Within DFT (PBEsol), Al2ZnO4 spinel (Fd-3m, cubic) is found to have an electron effective mass m* of 0.35 m_0. Sr2NF (R3m, rhombohedral) was studied in r2SCAN meta-GGA, where its electron effective mass m* equals 0.37 m_0. monoclinic benzene (C6H6) (P21/c) was studied in DFT-LDA, where its electron effective mass m* equals 1.19 m_0. Within DFT (PBEsol), MnCaS2O8 (C2/m, monoclinic) is found to have an electron effective mass m* of 2.49 m_0. NaNiIrO4 (Imma) was studied in r2SCAN+U, where its electron effective mass m* equals 0.72 m_0. Within r2SCAN meta-GGA, LiCsN2H4S2O6 (P-1, triclinic) is found to have an electron effective mass m* of 0.54 m_0. Within r2SCAN meta-GGA, ErCs3F6 (C2/m, monoclinic) is found to have an electron effective mass m* of 0.50 m_0. MgSrS2O8 (R-3, rhombohedral) was studied in r2SCAN meta-GGA, where its electron effective mass m* equals 0.49 m_0. Be4K10O9 (P-1, triclinic) was studied in r2SCAN meta-GGA, where its electron effective mass m* equals 0.48 m_0. Y2Te4SO14 (P-1, triclinic) was studied in r2SCAN meta-GGA, where its electron effective mass m* equals 2.40 m_0. Within r2SCAN meta-GGA, TiMgN2 (R-3m, rhombohedral) is found to have an electron effective mass m* of 0.46 m_0. AcFeSbO6 (P-31c) was studied in r2SCAN+U, where its electron effective mass m* equals 1.20 m_0. Within DFT-LDA, AlGaBSb3 (C222_1, orthorhombic) is found to have an electron effective mass m* of 0.27 m_0. Within r2SCAN meta-GGA, Sr6YAlB6O18 (R-3, rhombohedral) is found to have an electron effective mass m* of 0.54 m_0. Within PBEsol+D3, SnSr2S3 (C2/m, monoclinic) is found to have an electron effective mass m* of 0.42 m_0. Within r2SCAN meta-GGA, In5Ga3N8 (C222) is found to have an electron effective mass m* of 0.23 m_0.